Task: estimate the DFT-r2SCAN result for HfGeS (#129).
Answer: unscreened free-carrier plasma energy ħω_p 3.17 eV, smallest principal value of unscreened ħω_p 1.08 eV, lowest bulk plasmon energy 20.46 eV, solar energy absorption of an opaque layer 53 %, daylight transmittance of a 10 nm film 31 % and width of the photon-energy range with hyperbolic dispersion 0.57 eV